Calculated properties

Compound	Space group	System	Theory	Transition level ε(−/0) measured from the VBM [eV]	Transition level ε(−/0) measured down from the CBM [eV]	Transition level ε(2−/−) measured from the VBM [eV]	Transition level ε(2−/−) measured down from the CBM [eV]
SnSr2	Pnma	strontium-site vacancy (V_Sr), on the 4c site with fractional coordinates (0.02, 0.25, 0.18)	r2SCAN with HSE06 band edges	0.01	0.58	0.04	0.55